Calculated properties

We ran PBEsol on CsY2TlSe4 (P-6m2) (ε_[0001] = +0.5%, uniaxial) and found that its energy relative to the unstrained cell is 0.145 meV/atom and its uniaxial stress, positive in tension is 0.317 GPa.
When WNi2 (I4/mmm) is calculated with PET-OMat-S (machine-learned potential), the formation energy is -0.02 eV/atom.
We ran r²SCAN+rVV10 on cubic YH2(111) grown on cubic GaN(111)A (remark: this method failed a lab check: work of separation) and found that its work of separation is 2.79 J/m².
When Cd2Mg5S4Se3 (R3m) is calculated with PET-MAD-S 1.6+D3(BJ) (machine-learned potential), the formation energy is -1.37 eV/atom.
When Sr5(BO3)3F (Pnma) is calculated with r2SCAN, the hole mass (along a) is 5.4 m_e.
When Y2ScPt7P3 (I-4m2) is calculated with r2SCAN, the permittivity at 633 nm (ε1) is 7.9 and the permittivity at 633 nm (ε2) is 22.
When Zr2Pd2InSb (I-42d) is calculated with r2SCAN, the rms displacement along one axis at 298 K (Zr) is 0.069 Å, the rms displacement along one axis at 298 K (Pd) is 0.072 Å, the rms displacement along one axis at 298 K (In) is 0.073 Å and the rms displacement along one axis at 298 K (Sb) is 0.071 Å.
When BaGa12O19 (P6_3mc) is calculated with r2SCAN (remark: signs depend on the cell's orientation), the second-harmonic coefficient (d33) is -0.23 pm/V and the second-harmonic coefficient (d31) is 0.03 pm/V.